Q: What does r2SCAN give for HfZrCSe [P-3m1]?
A: The bulk resistivity times mean free path along the axis where the product is largest is 55.5 ×10⁻¹⁶ Ω m².

Q: What does r2SCAN give for ZrV2Mo [Immm]?
A: The bulk resistivity times mean free path along the axis where the product is largest is 16.4 ×10⁻¹⁶ Ω m².

Q: What does r²SCAN+rVV10 give for Ba5Sb5As2 [C2/m]?
A: The bulk resistivity times mean free path along the axis where the product is largest is 150 ×10⁻¹⁶ Ω m².

Task: estimate the r2SCAN result for ScNi [Pnma].
Answer: bulk resistivity times mean free path along the axis where the product is largest 20.4 ×10⁻¹⁶ Ω m²

Q: What does r2SCAN give for Y2Mg3Au2 [C2/m]?
A: The bulk resistivity times mean free path along the axis where the product is largest is 45.9 ×10⁻¹⁶ Ω m².

Q: What does r2SCAN give for CuAu-type MgIn?
A: The bulk resistivity times mean free path along the axis where the product is largest is 8.81 ×10⁻¹⁶ Ω m².

Q: What does r²SCAN+rVV10 give for Ba2InBi3 [Pnma]?
A: The bulk resistivity times mean free path along the axis where the product is largest is 137 ×10⁻¹⁶ Ω m².

Q: What does r2SCAN give for Ac2MnSbS6 [P21/c]?
A: The bulk resistivity times mean free path along the axis where the product is largest is 211 ×10⁻¹⁶ Ω m² and the degree of transport spin polarisation is 62 %.

Q: What does r²SCAN+U give for Pu2F5 [Ibam]?
A: The bulk resistivity times mean free path along the axis where the product is largest is 97.6 ×10⁻¹⁶ Ω m².

Q: What does r2SCAN give for Hf2RuIr [P4/mmm]?
A: The bulk resistivity times mean free path along the axis where the product is largest is 19.6 ×10⁻¹⁶ Ω m².

Task: estimate the r2SCAN result for Y6SnAs2S3 [C2/m].
Answer: bulk resistivity times mean free path along the axis where the product is largest 25.1 ×10⁻¹⁶ Ω m²

Task: estimate the r2SCAN result for CuAuGa [P42/mmc].
Answer: bulk resistivity times mean free path along the axis where the product is largest 13.7 ×10⁻¹⁶ Ω m²

Task: estimate the r2SCAN result for YCuZnGa2 [I-4m2].
Answer: bulk resistivity times mean free path along the axis where the product is largest 14.1 ×10⁻¹⁶ Ω m²

Q: What does r2SCAN give for MgCu5Zn4 [P4/mmm]?
A: The bulk resistivity times mean free path along the axis where the product is largest is 9.74 ×10⁻¹⁶ Ω m².

Task: estimate the r2SCAN result for CaLaNi8C2 [P6/mmm].
Answer: bulk resistivity times mean free path along the axis where the product is largest 24.2 ×10⁻¹⁶ Ω m²

Q: What does r2SCAN give for CaLa12In3 [P4/mmm]?
A: The bulk resistivity times mean free path along the axis where the product is largest is 35.5 ×10⁻¹⁶ Ω m² and the degree of transport spin polarisation is -5 %.

Task: estimate the r2SCAN result for SrNiGaGe2 [I-4m2].
Answer: bulk resistivity times mean free path along the axis where the product is largest 30.8 ×10⁻¹⁶ Ω m²

Q: What does r2SCAN give for Pd4InSi [Pnma]?
A: The bulk resistivity times mean free path along the axis where the product is largest is 18.1 ×10⁻¹⁶ Ω m².

Q: What does r2SCAN give for La2Fe2Ge2C [C2/m]?
A: The bulk resistivity times mean free path along the axis where the product is largest is 188 ×10⁻¹⁶ Ω m².

Q: What does r²SCAN+rVV10 give for Sn3S4 [R-3m]?
A: The bulk resistivity times mean free path along the axis where the product is largest is 90.5 ×10⁻¹⁶ Ω m².